Simulation summary

When Pd2Pt9Zn [P4/mmm] is calculated with r²SCAN, the C_abs/V of a small sphere in water (400–700 nm) is 13 μm²/μm³ and the C_abs/V of a small sphere in water (700–1350 nm) is 2.1 μm²/μm³.
We ran r²SCAN on tetragonal SrMg₄Si₂ [P4₂/mnm] and found that its C_abs/V of a small sphere in water (400–700 nm) is 13 μm²/μm³ and its C_abs/V of a small sphere in water (700–1350 nm) is 4.5 μm²/μm³.
When tetragonal Ca₂PdZn₃Al₄ [P4̄m2] is calculated with r²SCAN, the C_abs/V of a small sphere in water (400–700 nm) is 20 μm²/μm³ and the C_abs/V of a small sphere in water (700–1350 nm) is 5.7 μm²/μm³.
When trigonal Mg₆Pd₂Pt [P3̄m1] is calculated with r²SCAN, the C_abs/V of a small sphere in water (400–700 nm) is 24 μm²/μm³ and the C_abs/V of a small sphere in water (700–1350 nm) is 3.3 μm²/μm³.
We ran r²SCAN on monoclinic Ca₃Ag₂Zn₄ [C2/m] and found that its C_abs/V of a small sphere in water (400–700 nm) is 30 μm²/μm³ and its C_abs/V of a small sphere in water (700–1350 nm) is 4.5 μm²/μm³.
We ran r²SCAN on orthorhombic Zr₃CTe [Cmcm] and found that its C_abs/V of a small sphere in water (400–700 nm) is 18 μm²/μm³ and its C_abs/V of a small sphere in water (700–1350 nm) is 5.4 μm²/μm³.
We ran r2SCAN+rVV10 on rhombohedral AgSn₂Sb [R3̄m] and found that its C_abs/V of a small sphere in water (400–700 nm) is 6.7 μm²/μm³ and its C_abs/V of a small sphere in water (700–1350 nm) is 1.9 μm²/μm³.
We ran r²SCAN on tetragonal Ba₂RhPd₃In₄ [P4̄m2] and found that its C_abs/V of a small sphere in water (400–700 nm) is 30 μm²/μm³ and its C_abs/V of a small sphere in water (700–1350 nm) is 5.0 μm²/μm³.
We ran r²SCAN on tetragonal Co₂NiRh [I4/mmm] and found that its C_abs/V of a small sphere in water (400–700 nm) is 12 μm²/μm³ and its C_abs/V of a small sphere in water (700–1350 nm) is 3.4 μm²/μm³.
We ran r²SCAN on TaCoNiGa [F-43m] and found that its C_abs/V of a small sphere in water (400–700 nm) is 10 μm²/μm³ and its C_abs/V of a small sphere in water (700–1350 nm) is 5.4 μm²/μm³.
We ran r²SCAN on BaIrZn3 [Pm-3m] and found that its C_abs/V of a small sphere in water (400–700 nm) is 13 μm²/μm³ and its C_abs/V of a small sphere in water (700–1350 nm) is 18 μm²/μm³.
We ran r²SCAN on Na2AsS2 [C2/m] and found that its C_abs/V of a small sphere in water (400–700 nm) is 11 μm²/μm³ and its C_abs/V of a small sphere in water (700–1350 nm) is 13 μm²/μm³.